Calculated properties

| Compound | Space group | Functional | Result |
|---|---|---|---|
| KBa2Nb3O10 | Amm2 | r2SCAN | volume of the unit cell 466.6 Å³; number of formula units Z 2; volume per atom 14.58 Å³ |
| NiSe | F-43m | LDA | unit cell volume 140.6 Å³; number of atoms in the cell 8 |
| Ca3Sn2 | P43212 | r2SCAN | unit cell volume (Z = 4) 605.4 Å³ |
| SrCdZnAs2 | P3m1 | r2SCAN+D4 | volume of the unit cell (5 atoms) 119.9 Å³ |
| CuSi | Immm | r2SCAN | cell volume V (8 atoms) 110.6 Å³ |
| Cd2HgZnS4 | Pm | PBEsol | unit-cell volume 187.7 Å³; number of atoms in the cell 8 |
| CoPdSn4 | P4/mmm | PBEsol | conventional cell volume 123.7 Å³; number of atoms in the cell 6 |
| TiNiCuAl | Imm2 | vdW-DF-cx | unit cell volume (8 atoms) 102.5 Å³ |